Calculated properties

* In8AuY2 [P4/mmm, #123]: r²SCAN mean net atomic charge of Y from Bader analysis 1.48 e, mean net atomic charge of Au from Bader analysis -1.09 e, mean net atomic charge of In from Bader analysis -0.23 e
* FePt3Sb8 [P2/m]: r²SCAN mean net atomic charge of Fe from Bader analysis 0.07 e, mean net atomic charge of Pt from Bader analysis -0.91 e, mean net atomic charge of Sb from Bader analysis 0.33 e